Simulation summary

## Ba3SrCuO5 (Cmcm)
r2SCAN meta-GGA results
magnetic energy difference ΔE = E_other − EFM (lowest-energy other order): -76 meV per magnetic atom

## LuSrAgTe3 (Cmcm, orthorhombic)
r2SCAN+rVV10 results
mass density: 6.99 g/cm^3
E_coh: 4.22 eV/atom